DFT results

As measured, undoped Ga2O3 (α, corundum, R-3c) has a band gap of 5.1 eV. With PBEsol, we obtain for Co substituting for Ga in alpha-Ga2O3 in R-3c (1 in 16) a computed width of the largest electronic gap close to EF of 1.506 eV and a computed electronic gap between occupied and empty levels of 1.506 eV. With r²SCAN, we obtain for Ge₅Si₃C₆ in No. 8 an a-axis length of 23.76 Å, a lattice parameter b of 3.238 Å, a lattice constant c of 4.747 Å, a density ρ of 4.817 g/cc, an average nearest-neighbour interatomic distance of 1.831 Å and an angle between the a and c axes of the conventional cell of 101.2 deg.